When ZrTiIr$_2$ (Cmcm, #63) is calculated with DFT (r2SCAN), the NN Ti–Ir separation is 2.58 Å and the NN Zr–Ir separation is 2.76 Å. We ran DFT (r2SCAN) on ErCuP$_2$ (Pnma, #62) and found that its smallest phosphorus–phosphorus separation d$_{min}$ is 2.34 Å, its NN Cu–P separation is 2.39 Å and its NN Er–P separation is 2.82 Å. We ran DFT (r2SCAN) on MgNi$_6$Zn$_6$ (Immm, #71) and found that its NN Ni–Zn separation is 2.42 Å, its smallest nickel–nickel separation d$_{min}$ is 2.44 Å and its NN Mg–Zn separation is 2.69 Å. We ran DFT (r2SCAN) on CuAuZn$_3$ (Cmcm, #63) and found that its NN Cu–Zn separation is 2.65 Å, its NN Au–Zn separation is 2.67 Å and its smallest zinc–zinc separation d$_{min}$ is 2.67 Å. When Y$_6$Cu$_5$Zn (Cmmm, #65) is calculated with DFT (r2SCAN), the NN Y–Cu separation is 2.98 Å and the NN Y–Zn separation is 3.03 Å. When Hf$_2$Te$_3$ (P-1, #2) is calculated with r2SCAN+rVV10, the NN Hf–Te separation is 2.79 Å. When Y$_3$Pd$_{13}$B$_2$ (P6/mmm, #191) is calculated with DFT (r2SCAN), the NN Pd–B separation is 2.15 Å, the smallest palladium–palladium separation d$_{min}$ is 2.67 Å and the NN Y–Pd separation is 3.06 Å. We ran DFT (r2SCAN) on U$_2$NpPuS$_4$ (P-1, #2) and found that its NN Pu–S separation is 2.80 Å, its NN U–S separation is 2.80 Å and its NN Np–S separation is 2.81 Å.